Computed values

At the DFT (LDA) level, a neutral Ag vacancy defect ($\mathrm{Vac_{Ag}}$) (next to 8 Ag and 4 Al) in ordered Ag$_3$In$_{0.5}$Al$_{0.5}$ (P4/mmm) (32-site supercell) shows a density of electronic states g(E) within roughly 0.4 eV on either side of the Fermi level of 0.328 states/eV per atom. At the DFT (LDA) level, ordered ZrSe$_{0.75}$S$_{0.25}$ (C2) shows a theoretical VBM–CBM gap of 0.0 eV. According to MACE-MPA-0+D3(BJ) (machine-learned potential), SiSSe (Pm) has an energy per atom referenced to the Pmm2 atomic arrangement of -5.395 meV per atom. According to DFT (r2SCAN), Sr$_2$VN$_3$ (strontium vanadium nitride) (Cmce) has an average Bader volume of Sr of 17.7 Å3, an average Bader volume of V of 7.9 Å3 and an average Bader volume of N of 17.7 Å3. According to rVV10, ordered BBr$_{0.5}$I$_{2.5}$ (Pm) (at 2 gigapascals) has a theoretical VBM–CBM gap of 2.2 eV. At the DFT (r2SCAN) level, PbAl4O7 (Pmn21) shows a VB1–VB2 splitting of 0.00 eV. At the r2SCAN+rVV10 level, tetragonal NbAs(101) on orthorhombic PdSe$_2$(001) shows a closest atomic contact across the interface of 2.37 Å and an interface dipole Δ of -0.34 eV. At the r2SCAN+rVV10 with HSE06 band edges level, tetragonal AlInAs$_2$(100) [zincblende (110)] with a cubic CuBr(110) overlayer, coincidence cell 3 (remark: this method missed its lab check) shows an E$_v$(CuBr) - E$_v$(AlInAs$_2$) of -0.52 eV and an E$_c$(CuBr) - E$_c$(AlInAs$_2$) of 0.27 eV. According to DFT (r2SCAN), LiNbO3-type LiTaO$_3$ (01$\bar{1}$5) has an E$_{surf}$ of 1.4 J/m². At the r2SCAN+rVV10 level, SiO$_2$(110) (I$\bar{4}$2d) on rhombohedral Bi$_2$Se$_3$(0001) shows a closest atomic contact across the interface of 2.08 Å. According to DFT (r2SCAN), CaBi2SnO8 (Cmmm) has a principal component of the electric field gradient at the calcium site of 2.93 ×10²¹ V/m², a quadrupole asymmetry parameter for calcium of 0.72, a magnitude of C$_Q$(Ca) of 2.89 MHz, a maximum calcium nuclear quadrupole resonance (NQR) frequency of 0.584 MHz, a principal component of the electric field gradient at the bismuth site of 28.3 ×10²¹ V/m² and a quadrupole asymmetry parameter for bismuth of 0.64. According to DFT (r2SCAN), Y$_2$PdGe (yttrium palladium germanide) (Amm2) has a formation energy of -1.0 eV per atom.